Crystal, Space group, Case, Theory, Result
Ca4Mg, C2/m, -, DFT (r2SCAN), formation energy -0.01 eV per atom
CrTi2NbN4, R3m, -, DFT (r2SCAN), volume 9.7 Å³ per atom
CdGeS2, P4/mmm, lattice parameters set to MgGeS2 values, LAK, calculated band gap 0.00 eV
BiZn2VO6, P-1, Mo substitutional on vanadium, r²SCAN with HSE06 band edges, transition level above valence band (+1/0) 3.12 eV; transition level below conduction band (+1/0) 0.93 eV
Sr3Cu4Al4, I-43m, -, DFT (r2SCAN), mean Bader basin volume (Sr) 20.5 Å³; mean Bader basin volume (Cu) 29.2 Å³; mean Bader basin volume (Al) 14.9 Å³
Na3TcBr8, C222, -, hybrid DFT (HSE06), calculated gap of one spin 2.46 eV
Zr2Ru4Ga3, C2/m, -, DFT (r2SCAN), mean Bader basin volume (Zr) 12.5 Å³; mean Bader basin volume (Ru) 18.4 Å³; mean Bader basin volume (Ga) 13.5 Å³
CaAu2Si2, I4/mmm, -, DFT (PBEsol), formation energy -0.55 eV per atom